{"formula": "Y2Ga2Ge2N", "sg": "I4/mmm", "xc": "PBEsol", "heat of formation [eV per atom]": -0.6}
{"formula": "SrAuZn2Al", "sg": "I4mm", "xc": "r²SCAN", "N(E_F) with SOC [per eV per atom]": 0.47}
{"formula": "AgVP2S6", "sg": "P2/c", "xc": "r2SCAN+rVV10", "heat of formation [eV per atom]": -0.5}
{"formula": "orthorhombic Al₂Ga₃P₃S₃", "sg": "Pmm2, no. 25", "case": "gallium-on-aluminum antisite", "xc": "r2SCAN with HSE06 band edges", "number of unpaired electrons per defect of charge +1": 1, "number of unpaired electrons per defect of charge 0": 0.00}
{"formula": "monoclinic Co₂MnMoB₂", "sg": "P2₁/m, no. 11", "xc": "r²SCAN", "average volume per atom [Å³ per atom]": 10}
{"formula": "monoclinic Ca₂SrSi₆", "sg": "C2/m, no. 12", "xc": "r²SCAN", "principal component of the electric field gradient at the strontium site [×10²¹ V/m²]": 1.98, "electric field gradient asymmetry η at the strontium nucleus": 0.48, "Sr NQCC (absolute value) [MHz]": 14.6, "maximum strontium nuclear quadrupole resonance (NQR) frequency [MHz]": 2.39, "principal component of the electric field gradient at the calcium site [×10²¹ V/m²]": 1.15, "electric field gradient asymmetry η at the calcium nucleus": 0.23}
{"formula": "trigonal Zn₂CaP₂", "sg": "P3̄m1, no. 164", "xc": "OFR2", "heat of formation [eV per atom]": -0.8}
{"formula": "Nb4Co3Ir", "sg": "I4/mmm", "case": "-1.5% uniaxial strain along [110]", "xc": "HSE06", "density of states N(E) averaged over approximately E_F ± 0.2 eV [states/eV per atom]": 0.759, "strain energy [meV per atom]": 0.833, "uniaxial stress σ (positive in tension) [GPa]": -1.285}
{"formula": "rhombohedral Tl₃TeO₃F₃", "sg": "R3, no. 146", "case": "indium incorporated on the thallium sublattice (next to 3 F and 3 O), sublattice concentration 1/9", "xc": "r²SCAN", "remark": "doubtful", "substitution energy E_sub [eV]": 0.0}
{"formula": "orthorhombic Ni₄TiHf₂Ge₄", "sg": "Immm, no. 71", "xc": "LDA", "remark": "doubtful: it includes the strain energy of another functional's geometry", "heat of formation [eV per atom]": -0.7}
{"formula": "orthorhombic Zn₃HgMgSe₅", "sg": "Imm2, no. 44", "xc": "PET-MAD-S 1.6 (machine-learned potential)", "average volume per atom [Å³ per atom]": 25}
{"formula": "(101̄1)-oriented rhombohedral Ni₇Mo₆ surface", "sg": "R3̄m, no. 166", "case": "4.0 Å thick film", "xc": "PBEsol", "specific surface energy [J m-2]": 3.0}
{"formula": "trigonal PtSn₂S₃Se₃", "sg": "P3m1, no. 156", "xc": "HISS", "calculated largest energy gap near the Fermi level [eV]": 1.122, "calculated occupied-unoccupied gap [eV]": 1.122}
{"formula": "tetragonal GaFe₃", "sg": "I4/mmm, no. 139", "xc": "r²SCAN", "plasma frequency [eV]": 6.23, "Fermi velocity v_F (rms) [×10⁵ m/s]": 6.04, "figure of merit ρ_0λ [×10⁻¹⁶ Ω m²]": 9.29, "ω_p,min [eV]": 6.13, "ħω_p (max) [eV]": 6.43, "resistivity × MFP along the best axis [×10⁻¹⁶ Ω m²]": 9.15}
{"formula": "tetragonal Ni₄YbP₂", "sg": "P4₂/mnm, no. 136", "xc": "r²SCAN", "heat of formation [eV per atom]": -0.8}
{"formula": "hexagonal Zr₂CBi", "sg": "P6₃/mmc, no. 194", "xc": "r²SCAN", "average volume per atom [Å³ per atom]": 19}